WPd₁₂ in Im-3, no. 204 / HSE06 / unit-cell volume 403.2 Å³ / number of formula units Z 2
TiSn₄S₈Se₂ in P3m1, no. 156 / PET-MAD-S 1.6+D3(BJ) (machine-learned potential) / unit-cell volume (15 atoms) 341.9 Å³
CsEuCl3 in Pm-3m / r²SCAN / unit-cell volume (Z = 1) 178.5 Å³ / volume per atom 35.70 Å³
InGa3N4 in Amm2 / GFN1-xTB (tight binding) / unit-cell volume 221.7 Å³ / number of atoms in the cell 16
Ru₃Al₂Si in P4/mmm, no. 123 / BEEF-vdW / unit-cell volume (Z = 1) 79.40 Å³
Pb₄SiGe₃ in Pmm2, no. 25 / HSE06 / unit-cell volume 242.2 Å³ / number of formula units Z 1
Ga₂AlBSb₄ in R3m, no. 160 / GGA-PBEsol / unit-cell volume (hexagonal axes, 24 atoms) 624.8 Å³
InSbSe₃ in R3m, no. 160 / PET-OMAD-S+D3(BJ) (machine-learned potential) / unit-cell volume (hexagonal axes, 15 atoms) 361.3 Å³ / volume per atom 24.08 Å³
MgGeO₃ in Cm, no. 8 / GGA-PBE / unit-cell volume 224.7 Å³ / number of atoms in the cell 20 / volume per atom 11.24 Å³
Y₂Se₃ in R-3m, no. 166 / r²SCAN+D3(BJ) / unit-cell volume (hexagonal axes, 15 atoms) 424.5 Å³
MgCd3Zn2Se6 in P1 / r²SCAN+rVV10 / unit-cell volume 310.3 Å³ / number of formula units Z 1
MgTl₂SiSe₄ in I-42m, no. 121 / GGA-PBEsol / unit-cell volume (Z = 2) 409.6 Å³
Na2Co2SeO6 in C2/m / PBE+U / unit-cell volume 258.3 Å³ / number of formula units Z 2
Zr₃AlC in Pm-3m, no. 221 / OFR2 / unit-cell volume (Z = 1) 90.99 Å³ / volume per atom 18.20 Å³
ZnAlAsS in R3m, no. 160 / HSE06 / unit-cell volume (hexagonal axes) 258.0 Å³ / number of formula units Z 3
GaAs / GGA-PBE / unit-cell volume (Z = 4) 189.8 Å³
NdSmN2 in R-3m / r²SCAN+rVV10 / unit-cell volume (hexagonal axes, 12 atoms) 198.8 Å³
ZrPtSi in Pnma, no. 62 / GGA-PBE / unit-cell volume 198.2 Å³ / number of atoms in the cell 12 / volume per atom 16.52 Å³
K₂BaSi₄ in Ima2, no. 46 / GGA-PBE / unit-cell volume 1729 Å³ / number of formula units Z 8
PdGa₄Al in I4/mcm, no. 140 / r²SCAN / unit-cell volume (24 atoms) 404.6 Å³
Ag₂CdGeTe₄ in I-42m, no. 121 / HSE12 / unit-cell volume (Z = 2) 515.6 Å³
Y₂GaGe₂ in C2/m, no. 12 / LDA / unit-cell volume 203.7 Å³ / number of atoms in the cell 10
beta-BeO / TM / unit-cell volume (8 atoms) 57.20 Å³ / volume per atom 7.151 Å³
Ta2CoNi5Al4 in I4/mmm / r²SCAN / unit-cell volume 297.4 Å³ / number of formula units Z 2